Calculated properties

La3 Pt4 Sn4 (space group Immm, No. 71) by r²SCAN => elastic constant (C11) 170 GPa, elastic constant (C12) 97.4 GPa, elastic constant (C13) 75.7 GPa, elastic constant (C22) 136 GPa, elastic constant (C23) 70.6 GPa, elastic constant (C33) 166 GPa
Fe1 Na4 O4 (space group P-1, No. 2) by r2SCAN+U => elastic constant (C24) -7.6 GPa, elastic constant (C25) -3.4 GPa, elastic constant (C26) 2.8 GPa, elastic constant (C34) -1.6 GPa, elastic constant (C35) 2.6 GPa, elastic constant (C36) -4.9 GPa
In1 O4 Rh1 Zn1 (space group Imma, No. 74) by r²SCAN => elastic constant (C11) 270 GPa, elastic constant (C12) 117 GPa, elastic constant (C13) 140 GPa, elastic constant (C22) 262 GPa, elastic constant (C23) 137 GPa, elastic constant (C33) 235 GPa
Al4 Ge2 Rh1 Y1 (space group R-3m, No. 166) by r²SCAN => elastic constant (C11) 170 GPa, elastic constant (C12) 71.1 GPa, elastic constant (C13) 53.9 GPa, elastic constant (C33) 173 GPa, elastic constant (C44) 60.1 GPa, elastic constant (C14) 12.6 GPa
Ga3 Si1 Y2 (space group Pmm2, No. 25) by r²SCAN => elastic constant (C11) 129 GPa, elastic constant (C12) 39.5 GPa, elastic constant (C13) 39.6 GPa, elastic constant (C22) 201 GPa, elastic constant (C23) 63.3 GPa, elastic constant (C33) 207 GPa
ZrTiRh4Zn2 (space group P4/mmm) by r²SCAN => elastic constant (C11) 316 GPa, elastic constant (C12) 125 GPa, elastic constant (C13) 162 GPa, elastic constant (C33) 279 GPa, elastic constant (C44) 97.9 GPa, elastic constant (C66) 72.2 GPa
Mo15 Se19 (space group R-3c, No. 167) by r²SCAN => elastic constant (C11) 51.0 GPa, elastic constant (C12) 19.6 GPa, elastic constant (C13) 26.5 GPa, elastic constant (C33) 75.9 GPa
Ba2 In3 Mg1 Pt2 (space group Cm, No. 8) by r²SCAN => elastic constant (C11) 46.3 GPa, elastic constant (C12) 33.0 GPa, elastic constant (C13) 27.1 GPa, elastic constant (C22) 93.2 GPa, elastic constant (C23) 53.7 GPa, elastic constant (C33) 88.3 GPa
ordered ZnTe0.8Se0.2 (space group P3m1, No. 156) by r2SCAN+rVV10 and r2SCAN => elastic constant (C11) 89.9 GPa, elastic constant (C12) 40.5 GPa, elastic constant (C13) 29.9 GPa, elastic constant (C33) 109 GPa, elastic constant (C44) 20.6 GPa, elastic constant (C14) 0.3 GPa
Ba2 Ga1 H1 O14 P4 (space group P-1, No. 2) by r²SCAN => elastic constant (C24) -3.8 GPa, elastic constant (C25) -13.2 GPa, elastic constant (C26) 19.3 GPa, elastic constant (C34) 10.4 GPa, elastic constant (C35) -3.8 GPa, elastic constant (C36) -0.5 GPa
Bi2 Pd4 Sb2 Zr3 (space group I-42m, No. 121) by r²SCAN => elastic constant (C11) 150 GPa, elastic constant (C12) 83.9 GPa, elastic constant (C13) 83.2 GPa, elastic constant (C33) 151 GPa, elastic constant (C44) 47.0 GPa, elastic constant (C66) 52.9 GPa
Al1 Mn1 O8 W2 (space group Pc, No. 7) by r2SCAN+U and HSE06 => elastic constant (C11) 316 GPa, elastic constant (C12) 127 GPa, elastic constant (C13) 138 GPa, elastic constant (C22) 293 GPa, elastic constant (C23) 145 GPa, elastic constant (C33) 259 GPa
Cr5 Mo1 V4 (space group P4/mmm, No. 123) by r²SCAN => elastic constant (C11) 302 GPa, elastic constant (C12) 60.2 GPa, elastic constant (C13) 77.7 GPa, elastic constant (C33) 294 GPa, elastic constant (C44) 44.0 GPa, elastic constant (C66) 57.0 GPa
La2 Ni9 Y1 (space group R-3m, No. 166) by r²SCAN => elastic constant (C11) 200 GPa, elastic constant (C12) 114 GPa, elastic constant (C13) 85.7 GPa, elastic constant (C33) 191 GPa, elastic constant (C44) 44.6 GPa, elastic constant (C14) 6.0 GPa
Al2 Pt4 Sc1 Y1 (space group P-6m2, No. 187) by r²SCAN => elastic constant (C11) 227 GPa, elastic constant (C12) 133 GPa, elastic constant (C13) 104 GPa, elastic constant (C33) 205 GPa, elastic constant (C44) 54.3 GPa
vivianite-type Ni3(PO4)2·8H2O by r2SCAN+U+rVV10 => elastic constant (C46) -0.1 GPa
Cu1 Sc2 Si2 (space group C2/m, No. 12) by r²SCAN => elastic constant (C11) 193 GPa, elastic constant (C12) 81.4 GPa, elastic constant (C13) 59.1 GPa, elastic constant (C22) 206 GPa, elastic constant (C23) 66.7 GPa, elastic constant (C33) 219 GPa
Sr11InSb9 (space group Iba2) by r2SCAN+rVV10 => elastic constant (C11) 72.5 GPa, elastic constant (C12) 19.9 GPa, elastic constant (C13) 17.9 GPa, elastic constant (C22) 55.4 GPa, elastic constant (C23) 22.6 GPa, elastic constant (C33) 70.5 GPa
Cu1 Gd1 O8 W2 (space group P-1, No. 2) by r²SCAN => elastic constant (C11) 178 GPa, elastic constant (C12) 105 GPa, elastic constant (C13) 99.6 GPa, elastic constant (C22) 198 GPa, elastic constant (C23) 73.9 GPa, elastic constant (C33) 158 GPa
Pt3Cu2Al (space group Cmmm) by r²SCAN => elastic constant (C11) 298 GPa, elastic constant (C12) 166 GPa, elastic constant (C13) 190 GPa, elastic constant (C22) 298 GPa, elastic constant (C23) 187 GPa, elastic constant (C33) 236 GPa
Mn1 Rb2 S4 Si1 (space group Fddd, No. 70) by r2SCAN+rVV10 => elastic constant (C44) 7.9 GPa, elastic constant (C55) 8.1 GPa, elastic constant (C66) 10.9 GPa
La1 Zn2 (space group P6/mmm, No. 191) by r²SCAN => elastic constant (C11) 117 GPa, elastic constant (C12) 42.0 GPa, elastic constant (C13) 41.7 GPa, elastic constant (C33) 46.1 GPa, elastic constant (C44) 9.2 GPa
Cu1 F6 Pt1 (space group P-1, No. 2) by r²SCAN => elastic constant (C11) 63.6 GPa, elastic constant (C12) 24.2 GPa, elastic constant (C13) 41.0 GPa, elastic constant (C22) 58.9 GPa, elastic constant (C23) 43.9 GPa, elastic constant (C33) 99.5 GPa
Nb1 Pt2 (space group Immm, No. 71) by r²SCAN => elastic constant (C44) 162 GPa, elastic constant (C55) 76.6 GPa, elastic constant (C66) 148 GPa